Computed values

r2SCAN run on Hf2Si (I4/mcm), partner: MgO(001) finished: work of adhesion to MgO(001) (r2SCAN) = 1.31 J m⁻², r2SCAN ratio of work of adhesion on MgO(001) to work of cohesion = 0.27
r2SCAN run on NbSn2 (Fddd) finished: work of adhesion to MgO(001) (r2SCAN) = 0.29 J m⁻²